Calculated properties

Task: estimate the DFT (r2SCAN) result for KAlGeO4 (space group P63).
Answer: formation energy per atom -2.5 eV/atom

Q: What does DFT (r2SCAN) give for VBaSbO₆ (space group P3̄1c)?
A: The mean atomic volume is 15 Å³/atom.

Task: estimate the r²SCAN+rVV10 shifted to the HSE06 gap result for PbZnO2 (space group Pmn21).
Answer: energy at which direct absorption first reaches 1 per micrometre 3.54 eV, theoretical absorption onset relative to the band gap 0.04 eV, energy at which direct absorption first reaches 10 per micrometre 3.82 eV, direct-transition absorption coefficient α(589 nm) 0.00 per μm and ideal solar conversion efficiency of a 0.5 micron thick PV cell without phonon-assisted absorption 1.1 %

Task: estimate the DFT (r2SCAN) result for Li₂SnO₆H₆ (space group P2₁/c).
Answer: rms vibrational amplitude of lithium along a single axis at T = 0 K 0.085 Å, rms vibrational amplitude of tin along a single axis at T = 0 K 0.035 Å, rms vibrational amplitude of oxygen along a single axis at T = 0 K 0.063 Å and rms vibrational amplitude of hydrogen along a single axis at T = 0 K 0.133 Å

Q: What does r²SCAN+rVV10 give for AlS (space group R3̄m)?
A: The ∂E_g/∂p is -176 meV/GPa, the theoretical change in band gap per unit volumetric strain is 5.09 eV, the theoretical hydrostatic deformation potential of the lowest direct gap (dE/d ln V) is 0.97 eV and the bulk modulus B is 29.0 GPa.

Task: estimate the r²SCAN+rVV10 result for RbLiSrI4 (space group P21/m).
Answer: average partial charge on rubidium by Bader partitioning 0.85 e, average partial charge on lithium by Bader partitioning 0.88 e, average partial charge on strontium by Bader partitioning 1.57 e and average partial charge on iodine by Bader partitioning -0.82 e

Task: estimate the r²SCAN+rVV10 result for Cs₃H₂Br (space group P3̄m1).
Answer: electron effective mass m_n* (density of states) 0.52 m_e, effective density of states in the conduction band at 300 K 9.3e+18 per cm³, gap to the next-higher conduction band 1.30 eV, hole effective mass 2.1 m_e, effective hole mass for density of states calculations 4.0 m_e and N_V (300 K) 2e+20 per cm³

Task: estimate the DFT (r2SCAN) result for ZnCr₄C₂P (space group P6̄m2).
Answer: mean atomic volume 12 Å³/atom

Task: estimate the r²SCAN shifted to the HSE06 gap result for K₃TlS₂O₈ (space group P3̄m1).
Answer: refractive index at 589 nm (E ⊥ c) 1.63 and refractive index at 589 nm for light polarized along c 1.65

Q: What does r²SCAN with HSE06 band edges give for the V_Zr defect in cubic ZrOS (optimal growth conditions for forming the defect)?
A: The defect formation energy ΔH_D,q (q = +2, E_F = E_V) is 2.06 eV, the defect formation energy ΔH_D,q (q = +1, E_F = E_V) is 4.02 eV, the defect formation energy ΔH_D,q (q = 0, E_F = E_V) is 5.12 eV, the defect formation energy ΔH_D,q (q = -2, E_F = E_V) is 8.78 eV, the defect formation energy ΔH_D,q (q = -3, E_F = E_V) is 9.89 eV and the defect formation energy ΔH_D,q (q = -4, E_F = E_V) is 11.62 eV.

Q: What does DFT (r2SCAN) give for Al₉Mg₂Sr₃ (space group Immm)?
A: The mean atomic volume is 23 Å³/atom.

Task: estimate the hybrid DFT (HSE06) result for AgLi₂NaS₂ (space group Ibam).
Answer: theoretical bandgap 3.5 eV

Task: estimate the r²SCAN+rVV10 result for a cubic MgPd(110)/tetragonal Si₃Ge(112) [diamond structure (110)] stack (remark: this method failed a lab check: work of separation).
Answer: work per unit area to separate the interface into two free surfaces 2.50 J m-2

Q: What does DFT (r2SCAN) give for the (100) surface plane of half-Heusler SnPdHf (space group F4̄3m) (outermost layer HfSn, subsurface Pd, from the bulk band edges)?
A: The CBM depth below vacuum is 3.8 eV.

Task: estimate the DFT (r2SCAN) result for Ca2Au2Sn (space group C2/c).
Answer: Au 5d electron count per atom (filled states) 9.8, DOS-weighted average of E − E_F over occupied Au 5d states -5.00 eV, Sn 5s electron count per atom (filled states) 1.7, DOS-weighted average of E − E_F over occupied Sn 5s states -7.54 eV, Sn 5p electron count per atom (filled states) 3.8 and DOS-weighted average of E − E_F over occupied Sn 5p states -2.54 eV

Q: What does HISS give for Zn₆Pd₃Ta₂Zr (space group Imm2)?
A: The density of states within about 0.4 eV of the Fermi energy is 0.233 states/eV per atom.

Q: What does DFT (r2SCAN) give for AuCoTi₃ (space group Cmcm)?
A: The average Bader volume of Ti is 11.5 Å3, the average Bader volume of Co is 17.8 Å3 and the average Bader volume of Au is 25.4 Å3.

Task: estimate the DFT (r2SCAN) result for a random alloy of Fe0.75Mn0.25Pt (space group P4/mmm) (remark: One of its two starts of the spins gave no result, and may have been far lower, so its energies are only upper limits).
Answer: average first-neighbour Fe–Fe interatomic distance 2.73 Å, mean Fe–Mn NN distance 2.85 Å, mean Fe–Pt NN distance 2.69 Å, average first-neighbour Mn–Mn interatomic distance 2.88 Å and mean Mn–Pt NN distance 2.69 Å

Q: What does r²SCAN+rVV10 give for a β-W(100)/δ-NbN(100) stack?
A: The work per unit area to separate the interface into two free surfaces is 3.49 J m-2, the minimum atom–atom distance between film and substrate is 2.08 Å and the contact potential is 2.26 eV.

Q: What does hybrid DFT (HSE06) give for the (Y_Hf + Nb_Hf) complex in monoclinic HfO₂?
A: The complex binding energy for (Nb_Hf-Y_Hf)⁺¹ from Nb_Hf⁺¹ + Y_Hf⁰ (positive means attraction) is 0.15 eV, the complex binding energy for (Nb_Hf-Y_Hf)⁰ from Nb_Hf⁺¹ + Y_Hf⁻¹ (positive means attraction) is 0.34 eV, the complex binding energy for (Nb_Hf-Y_Hf)⁻¹ from Nb_Hf⁰ + Y_Hf⁻¹ (positive means attraction) is 0.07 eV and the complex binding energy for (Nb_Hf-Y_Hf)⁻² from Nb_Hf⁻¹ + Y_Hf⁻¹ (positive means attraction) is -0.17 eV.

Q: What does r²SCAN with HSE06 band edges give for the Mgᵢ defect in Mg₃Cs₄H₁₀ (space group Cmce) (reservoirs: phases into which the host would decompose) (remark: further charges may be stable)?
A: The defect formation energy ΔH_D,q (q = +2, E_F = E_V) is -2.81 eV, the defect formation energy ΔH_D,q (q = +1, E_F = E_V) is -0.20 eV and the defect formation energy ΔH_D,q (q = 0, E_F = E_V) is 2.85 eV.

Q: What does r²SCAN+U+rVV10 give for Mn₂TlCs₃I₈ (space group P3̄m1)?
A: The hull distance is 65 meV atom⁻¹, the D_calc is 4.26 g/cm³ and the formation energy with SOC is -1.169 eV/atom.

Q: What does DFT (r2SCAN) give for TiTaRh2 (space group P4/mmm)?
A: The N(E_F) is 0.40 per eV per atom.

Q: What does DFT (r2SCAN) give for amorphous Si₀.₈₃Y₀.₁₂La₀.₀₅O₁.₂₁N₀.₄₇ (remark: a learned potential made the glass)?
A: The formation energy E_f is -2.443 eV/atom.